monoclinic HfO2 (space group P2_1/c), H(i)-Zr(Hf) complex / r2SCAN / metastable transition level ε(+/0) measured from the VBM 4.34 eV / metastable transition level ε(0/-) measured from the VBM 2.07 eV
wurtzite AlN (space group P63mc), C on N's site next to Zn on Al's site / r2SCAN (remark: C_N–Zn_Al(+3) has rearranged away from the named sites) / metastable transition level ε(3+/2+) measured from the VBM 0.76 eV